Calculated properties

With PET-OMat-S (machine-learned potential), we obtain for tetragonal Li4 O4 W1 (I4/m) a volume of the unit cell of 193.2 Å³ and a number of formula units Z of 2.
With GGA-PBEsol, we obtain for orthorhombic Ag3 Ni3 Sn2 (Pmm2) a unit-cell volume (8 atoms) of 122.3 Å³.
Calculations on rhombohedral cesium hexafluorotantalate(V) (CsTaF$_6$) (R$\bar{3}$m) with r²SCAN yield a conventional cell volume (hexagonal axes, Z = 3) of 453.9 Å³.
With r²SCAN, we obtain for orthorhombic O4 Rh1 Sb1 (Cmmm) a unit cell volume of 133.6 Å³, a number of formula units Z of 2 and a volume per atom of 11.13 Å³.
Calculations on monoclinic Hf1 S2 Te2 Zr1 (Cm) with SCAN+rVV10 yield a cell volume V of 325.1 Å³, a number of formula units Z of 2 and a volume per atom of 27.09 Å³.
Calculations on Zr16CoSi7 (I422) with r²SCAN yield a unit-cell volume of 928.3 Å³ and a number of formula units Z of 2.
Calculations on Sr2O5I (C2) with r²SCAN yield a unit-cell volume of 293.7 Å³ and a number of atoms in the cell of 16.
Calculations on monoclinic F3 Mo2 O6 Rb3 (Cm) with r²SCAN yield a unit cell volume (28 atoms) of 465.6 Å³ and a volume per atom of 16.63 Å³.
With r²SCAN, we obtain for trigonal Hg1 Se1 Sn1 (P3m1) a unit cell volume (3 atoms) of 87.39 Å³.
Calculations on orthorhombic Cr5 Mn1 (Cmmm) with r²SCAN yield a volume of the unit cell (12 atoms) of 159.4 Å³ and a volume per atom of 13.28 Å³.
With GGA-PBEsol, we obtain for trigonal Ba1 Ca2 O2 Sr1 Te2 (P3m1) a cell volume V of 228.0 Å³ and a number of formula units Z of 1.
Calculations on orthorhombic Pd1 Ta3 (Cmmm) with r²SCAN yield a unit cell volume (8 atoms) of 136.7 Å³.
Calculations on orthorhombic Mg1 O3 Zn2 (Ama2) with rigid-ion Morse (force field) yield a unit cell volume (Z = 4) of 349.1 Å³ and a volume per atom of 14.54 Å³.
Calculations on ZnGaAl4 (P21/m) with r²SCAN yield a unit cell volume (12 atoms) of 190.8 Å³.
With PET-OMat-S (machine-learned potential), we obtain for trigonal Pb2 Si3 Sn3 (P3m1) a volume of the unit cell (8 atoms) of 252.9 Å³.
Calculations on orthorhombic Nb1 Pd2 Se5 Y1 (Pmm2) with r2SCAN+rVV10 yield a unit cell volume (Z = 4) of 804.6 Å³ and a volume per atom of 22.35 Å³.
With MACE-MPA-0 (machine-learned potential), we obtain for orthorhombic C3 N5 Nb8 (Amm2) a unit-cell volume of 357.9 Å³ and a number of atoms in the cell of 32.
Calculations on Pd2In3 (P-3m1) with HSE06 yield a volume of the conventional unit cell (Z = 1) of 100.0 Å³ and a volume per atom of 20.01 Å³.
With RPBE, we obtain for rhombohedral La1 Lu1 O6 Sc2 (R3) a cell volume (hexagonal axes, Z = 3) of 452.8 Å³.
Calculations on monoclinic Se2 Sn1 Te2 V1 (P2/m) with rVV10 (remark: not the ground state) yield a unit-cell volume of 162.9 Å³ and a number of formula units Z of 1.
With GGA-PBEsol, we obtain for rhombohedral Bi1 Th1 (R$\bar{3}$m) a volume of the unit cell (hexagonal axes) of 179.7 Å³ and a number of formula units Z of 3.
Calculations on tetragonal P2 Pt2 U1 (P4/nmm) with GGA-PBEsol yield a unit cell volume of 167.6 Å³ and a number of atoms in the cell of 10.
With GGA-PBEsol, we obtain for orthorhombic Ba1 Ir1 O2 (Cmcm) a unit cell volume of 269.6 Å³ and a number of atoms in the cell of 16.
With GGA-PBEsol, we obtain for tetragonal sodium zinc arsenate (NaZnAsO$_4$) (I$\bar{4}$) a unit cell volume (14 atoms) of 202.4 Å³ and a volume per atom of 14.45 Å³.
With MS2, we obtain for HfNbS (P4/nmm) a unit cell volume of 107.0 Å³ and a number of atoms in the cell of 6.
With GGA-PBEsol, we obtain for Pb2ZrGeO6 (Amm2) a unit cell volume (Z = 2) of 269.7 Å³ and a volume per atom of 13.48 Å³.
With PBE+D3(BJ), we obtain for hexagonal B1 In1 N1 P1 (P$\bar{6}$m2) a conventional cell volume (Z = 1) of 68.53 Å³.
With GGA-PBEsol, we obtain for monoclinic Al2 Hf6 N1 P1 (C2/m) a unit cell volume of 356.2 Å³, a number of formula units Z of 2 and a volume per atom of 17.81 Å³.
Calculations on monoclinic Ag15 Ir15 Pd2 S32 (Pm) with r2SCANh yield a conventional cell volume of 1245 Å³ and a number of formula units Z of 1.
With r²SCAN, we obtain for SrNi2Ge (R-3m) a unit cell volume (hexagonal axes, Z = 3) of 228.4 Å³.
With GGA-PBEsol, we obtain for orthorhombic Cd2 Mg1 Se3 (Immm) a volume of the unit cell of 261.1 Å³ and a number of atoms in the cell of 12.
With r2SCAN+D4, we obtain for triclinic phosphorus trichloride (PCl$_3$) (P$\bar{1}$) a conventional cell volume (Z = 2) of 225.9 Å³ and a volume per atom of 28.24 Å³.